| Crystal | Space group | Theory | Result |
|---|---|---|---|
| Ca₂Ni₃B₆ | Cmmm, No. 65 | PBE | volume of the conventional unit cell 233.9 Å³; number of formula units Z 2 |
| Ta4CuNi2 | Cmmm | SevenNet-l3i5 (machine-learned potential) | unit cell volume (Z = 2) 210.0 Å³; volume per atom 15.00 Å³ |
| Zr₈AlIn | P4/m, No. 83 | PBEsol | unit cell volume 214.0 Å³; number of formula units Z 1 |
| CaZnNI | R3m | PBE | cell volume V (hexagonal axes, Z = 3) 238.9 Å³ |
| GaN (gallium(III) nitride) | P-6m2, No. 187 | rev-vdW-DF2 | conventional cell volume 54.54 Å³; number of atoms in the cell 4; volume per atom 13.64 Å³ |
| La₂OS₂ | Cmc2₁, No. 36 | PBEsol | conventional cell volume 444.8 Å³; number of formula units Z 4 |
| Ra₂MnCl₆ | R-3, No. 148 | r2SCAN+U | volume of the unit cell (hexagonal axes) 754.6 Å³; number of atoms in the cell 27 |
| o-terbium manganite | - | r2SCAN+U | volume of the unit cell 228.8 Å³; number of formula units Z 4 |
| ordered Cd₁.₅Zn₀.₅In | P4/mmm, No. 123 | HSE06 | unit cell volume 135.5 Å³; number of atoms in the cell 6 |
| HfNb₂CN₂ | C2/m, No. 12 | PBEsol | unit cell volume 264.2 Å³; number of formula units Z 4 |
| InBNP | P3m1, No. 156 | AM05 | unit-cell volume 54.56 Å³; number of formula units Z 1; volume per atom 13.64 Å³ |
| LiMnVF₆ | P312, No. 149 | PBE | conventional cell volume 104.1 Å³; number of atoms in the cell 9 |
| Sr3Ag2Si4 | C2/m | r2SCAN | unit-cell volume 439.2 Å³; number of atoms in the cell 18 |
| VMoN₂ | P-3m1, No. 164 | PBEsol | unit cell volume (4 atoms) 36.42 Å³ |
| GaAl₃P₂As₂ | P-4m2, No. 115 | WC | unit-cell volume 173.7 Å³; number of formula units Z 1 |
| Ag3NbS4 | P-43m | r2SCAN | unit-cell volume (Z = 1) 221.9 Å³; volume per atom 27.74 Å³ |
| RuWO5 | Amm2 | CHGNet 0.3.0 (machine-learned potential) | conventional cell volume 189.4 Å³; number of atoms in the cell 14 |
| MnSe | R-3m | MACE-MPA-0 (machine-learned potential) | cell volume (hexagonal axes) 120.5 Å³; number of formula units Z 3; volume per atom 20.09 Å³ |
| Fe7CoN2 | I4/mmm | HSE06 | volume of the conventional unit cell (20 atoms) 225.9 Å³; volume per atom 11.30 Å³ |
| B₃AlN₃As | P3m1, No. 156 | PBEsol | unit-cell volume 140.2 Å³; number of atoms in the cell 16 |
| ScCu₄Ga | F-43m, No. 216 | LDA | cell volume V (24 atoms) 311.1 Å³; volume per atom 12.96 Å³ |
| SrGa4 | I4/mmm | PET-MAD-S 1.6 (machine-learned potential) | unit-cell volume (Z = 2) 208.2 Å³; volume per atom 20.82 Å³ |
| LiMnPO4 | Imma | r2SCAN+U | unit cell volume (28 atoms) 269.4 Å³ |
| TiB₂O₅ | P2₁/c, No. 14 | r2SCAN | cell volume (32 atoms) 253.8 Å³ |